Calculated properties

Ca3AsN [#221]; r2SCAN; electron DOS mass mde: 0.63 m₀; effective density of states at the conduction band edge at 300 K: 1.3e+19 cm^-3; energy distance from the lowest conduction band to the next: 0.00 eV; mh*: 0.41 m₀; density of states effective mass of holes: 0.77 m₀; effective valence band density of states (300 K): 1.7e+19 cm^-3
Cs4P2Se9 [#15]; r2SCAN+rVV10; electron DOS mass mde: 2.7 m₀; effective density of states at the conduction band edge at 300 K: 1.1e+20 cm^-3; energy distance from the lowest conduction band to the next: 0.03 eV; mh*: 7.1 m₀; density of states effective mass of holes: 9.1 m₀; effective valence band density of states (300 K): 6.9e+20 cm^-3
CuMoO3F2 [P21/m]; r2SCAN; electron DOS mass mde: 16 m₀; effective density of states at the conduction band edge at 300 K: 1.7e+21 cm^-3; energy of the next same-spin conduction band above the lowest conduction band: 0.00 eV; mh*: 11 m₀; density of states effective mass of holes: 10 m₀; effective valence band density of states (300 K): 8.3e+20 cm^-3
ZnGe(SO4)3 [#161]; r2SCAN; electron DOS mass mde: 0.48 m₀; effective density of states at the conduction band edge at 300 K: 8.3e+18 cm^-3; energy distance from the lowest conduction band to the next: 2.52 eV; mh*: 20 m₀; density of states effective mass of holes: 26 m₀; effective valence band density of states (300 K): 3.4e+21 cm^-3
NH4CsBr2 [#141]; r2SCAN; electron DOS mass mde: 0.40 m₀; effective density of states at the conduction band edge at 300 K: 6.4e+18 cm^-3; energy distance from the lowest conduction band to the next: 1.38 eV; mh*: 2.5 m₀; density of states effective mass of holes: 12 m₀; effective valence band density of states (300 K): 1e+21 cm^-3
Cs2LaGaCl6 [#225]; r2SCAN+rVV10; electron DOS mass mde: 30 m₀; effective density of states at the conduction band edge at 300 K: 4.2e+21 cm^-3; energy distance from the lowest conduction band to the next: 0.03 eV; mh*: 0.67 m₀; density of states effective mass of holes: 1.6 m₀; effective valence band density of states (300 K): 5e+19 cm^-3
Cs3SrMn2F9 [#164]; r2SCAN+U; electron DOS mass mde: 0.46 m₀; effective density of states at the conduction band edge at 300 K: 7.9e+18 cm^-3; energy of the next same-spin conduction band above the lowest conduction band: 0.87 eV; density of states effective mass of holes: 46 m₀; effective valence band density of states (300 K): 7.9e+21 cm^-3; valence-band separation Ev1 − Ev2 within the VBM spin channel: 0.00 eV
Rb2Rh(NO3)5·H2O [#2]; r2SCAN; electron DOS mass mde: 19 m₀; effective density of states at the conduction band edge at 300 K: 2e+21 cm^-3; energy distance from the lowest conduction band to the next: 0.06 eV; density of states effective mass of holes: 21 m₀; effective valence band density of states (300 K): 2.4e+21 cm^-3; VB1–VB2 splitting: 0.02 eV
Li3Ge2Cl7 [Cmc21]; r2SCAN; electron DOS mass mde: 3.4 m₀; effective density of states at the conduction band edge at 300 K: 1.6e+20 cm^-3; energy distance from the lowest conduction band to the next: 0.00 eV; mh*: 1.7 m₀; density of states effective mass of holes: 1.5 m₀; effective valence band density of states (300 K): 4.6e+19 cm^-3
HgNb2O6 [#12]; r2SCAN; electron DOS mass mde: 1.1 m₀; effective density of states at the conduction band edge at 300 K: 2.9e+19 cm^-3; energy distance from the lowest conduction band to the next: 0.67 eV; mh*: 1.0 m₀; density of states effective mass of holes: 1.2 m₀; effective valence band density of states (300 K): 3.3e+19 cm^-3
Ag2MgF4 [#65]; r2SCAN; electron DOS mass mde: 0.54 m₀; effective density of states at the conduction band edge at 300 K: 9.9e+18 cm^-3; energy distance from the lowest conduction band to the next: 3.63 eV; mh*: 1.6 m₀; density of states effective mass of holes: 4.6 m₀; effective valence band density of states (300 K): 2.5e+20 cm^-3
Ca6PtO8 [#225]; r2SCAN; electron DOS mass mde: 1.7 m₀; effective density of states at the conduction band edge at 300 K: 5.4e+19 cm^-3; energy distance from the lowest conduction band to the next: 0.84 eV; mh*: 2.6 m₀; density of states effective mass of holes: 11 m₀; effective valence band density of states (300 K): 9.3e+20 cm^-3
TlAlVF6 [Imma]; r2SCAN+U; electron DOS mass mde: 4.0 m₀; effective density of states at the conduction band edge at 300 K: 2e+20 cm^-3; energy of the next same-spin conduction band above the lowest conduction band: 0.23 eV; density of states effective mass of holes: 39 m₀; effective valence band density of states (300 K): 6.1e+21 cm^-3; valence-band separation Ev1 − Ev2 within the VBM spin channel: 0.03 eV
KEuFeH6 [#216]; r2SCAN; electron DOS mass mde: 22 m₀; effective density of states at the conduction band edge at 300 K: 2.6e+21 cm^-3; energy of the next same-spin conduction band above the lowest conduction band: 0.79 eV; energy separation to the opposite-spin conduction band minimum: 0.59 eV; density of states effective mass of holes: 39 m₀; effective valence band density of states (300 K): 6.1e+21 cm^-3
RbAgNiF6 [P312]; r2SCAN+U; electron DOS mass mde: 9.8 m₀; effective density of states at the conduction band edge at 300 K: 7.7e+20 cm^-3; energy of the next same-spin conduction band above the lowest conduction band: 0.10 eV; energy separation to the opposite-spin conduction band minimum: 4.23 eV; mh*: 41 m₀; density of states effective mass of holes: 17 m₀
Hf2Pt2GaBi [#122]; r2SCAN; electron DOS mass mde: 0.78 m₀; effective density of states at the conduction band edge at 300 K: 1.7e+19 cm^-3; energy distance from the lowest conduction band to the next: 0.29 eV; mh*: 0.71 m₀; density of states effective mass of holes: 2.1 m₀; effective valence band density of states (300 K): 7.4e+19 cm^-3
C13H13BrN2O4 [#2]; r2SCAN+rVV10; electron DOS mass mde: 13 m₀; effective density of states at the conduction band edge at 300 K: 1.2e+21 cm^-3; energy distance from the lowest conduction band to the next: 0.16 eV; mh*: 20 m₀; density of states effective mass of holes: 13 m₀; effective valence band density of states (300 K): 1.2e+21 cm^-3
RbSc(SeO4)2 [P-3]; r2SCAN; electron DOS mass mde: 7.6 m₀; effective density of states at the conduction band edge at 300 K: 5.2e+20 cm^-3; energy distance from the lowest conduction band to the next: 0.56 eV; mh*: 7.9 m₀; density of states effective mass of holes: 15 m₀; effective valence band density of states (300 K): 1.4e+21 cm^-3
KBiCrCl6 [#15]; r2SCAN+U+rVV10; electron DOS mass mde: 4.9 m₀; effective density of states at the conduction band edge at 300 K: 2.7e+20 cm^-3; energy of the next same-spin conduction band above the lowest conduction band: 0.00 eV; energy separation to the opposite-spin conduction band minimum: 0.92 eV; mh*: 24 m₀; density of states effective mass of holes: 8.6 m₀
V6O7F5 [#1]; r2SCAN+U; electron DOS mass mde: 2.2 m₀; effective density of states at the conduction band edge at 300 K: 8.1e+19 cm^-3; energy of the next same-spin conduction band above the lowest conduction band: 0.23 eV; energy separation to the opposite-spin conduction band minimum: 1.44 eV; mh*: 2.3 m₀; density of states effective mass of holes: 1.6 m₀
Sr2CaRhO6 [Fm-3m]; r2SCAN; electron DOS mass mde: 1.3 m₀; effective density of states at the conduction band edge at 300 K: 3.7e+19 cm^-3; energy of the next same-spin conduction band above the lowest conduction band: 0.55 eV; mh*: 1.9 m₀; density of states effective mass of holes: 3.4 m₀; effective valence band density of states (300 K): 1.6e+20 cm^-3
LaV(PO4)2 [#5]; r2SCAN+U; electron DOS mass mde: 23 m₀; effective density of states at the conduction band edge at 300 K: 2.8e+21 cm^-3; energy of the next same-spin conduction band above the lowest conduction band: 1.25 eV; mh*: 17 m₀; density of states effective mass of holes: 11 m₀; effective valence band density of states (300 K): 9.6e+20 cm^-3
Ca4Cu3Zn2P5 [P63/mmc]; r2SCAN; electron DOS mass mde: 2.0 m₀; effective density of states at the conduction band edge at 300 K: 7.1e+19 cm^-3; energy distance from the lowest conduction band to the next: 0.00 eV; mh*: 0.27 m₀; density of states effective mass of holes: 0.65 m₀; effective valence band density of states (300 K): 1.3e+19 cm^-3
K14Ba2O9 [P-3]; r2SCAN; electron DOS mass mde: 0.46 m₀; effective density of states at the conduction band edge at 300 K: 8e+18 cm^-3; energy distance from the lowest conduction band to the next: 1.02 eV; mh*: 21 m₀; density of states effective mass of holes: 20 m₀; effective valence band density of states (300 K): 2.2e+21 cm^-3
Cs3RbRu2O8 [P-3m1]; r2SCAN; electron DOS mass mde: 15 m₀; effective density of states at the conduction band edge at 300 K: 1.5e+21 cm^-3; energy of the next same-spin conduction band above the lowest conduction band: 0.01 eV; mh*: 29 m₀; density of states effective mass of holes: 18 m₀; effective valence band density of states (300 K): 1.9e+21 cm^-3
MnMoF6 [#148]; r2SCAN+U; electron DOS mass mde: 10 m₀; effective density of states at the conduction band edge at 300 K: 8.3e+20 cm^-3; energy of the next same-spin conduction band above the lowest conduction band: 3.00 eV; energy separation to the opposite-spin conduction band minimum: 1.13 eV; mh*: 4.9 m₀; density of states effective mass of holes: 12 m₀
Mg2WMoO6 [#1]; r2SCAN+U; electron DOS mass mde: 7.7 m₀; effective density of states at the conduction band edge at 300 K: 5.3e+20 cm^-3; energy of the next same-spin conduction band above the lowest conduction band: 0.06 eV; mh*: 4.3 m₀; density of states effective mass of holes: 7.6 m₀; effective valence band density of states (300 K): 5.3e+20 cm^-3
thortveitite-type In2Ge2O7 [C2/m]; r2SCAN; electron DOS mass mde: 0.27 m₀; effective density of states at the conduction band edge at 300 K: 3.5e+18 cm^-3; energy distance from the lowest conduction band to the next: 4.44 eV; mh*: 3.2 m₀; density of states effective mass of holes: 5.1 m₀; effective valence band density of states (300 K): 2.9e+20 cm^-3
CuFeBr3Cl [P1]; r2SCAN+U+rVV10; electron DOS mass mde: 12 m₀; effective density of states at the conduction band edge at 300 K: 1.1e+21 cm^-3; energy of the next same-spin conduction band above the lowest conduction band: 0.02 eV; mh*: 6.5 m₀; density of states effective mass of holes: 8.2 m₀; effective valence band density of states (300 K): 5.9e+20 cm^-3
GaSnIrS2 [#8]; r2SCAN; electron DOS mass mde: 0.43 m₀; effective density of states at the conduction band edge at 300 K: 7.1e+18 cm^-3; energy distance from the lowest conduction band to the next: 1.68 eV; mh*: 0.60 m₀; density of states effective mass of holes: 0.69 m₀; effective valence band density of states (300 K): 1.4e+19 cm^-3
C9H16N2O4S [#4]; r2SCAN+rVV10; electron DOS mass mde: 7.0 m₀; effective density of states at the conduction band edge at 300 K: 4.6e+20 cm^-3; energy distance from the lowest conduction band to the next: 0.00 eV; mh*: 9.0 m₀; density of states effective mass of holes: 12 m₀; effective valence band density of states (300 K): 1e+21 cm^-3
RbCrV2O7 [#13]; r2SCAN+U; electron DOS mass mde: 7.5 m₀; effective density of states at the conduction band edge at 300 K: 5.1e+20 cm^-3; energy of the next same-spin conduction band above the lowest conduction band: 0.01 eV; energy separation to the opposite-spin conduction band minimum: 0.01 eV; mh*: 13 m₀; density of states effective mass of holes: 15 m₀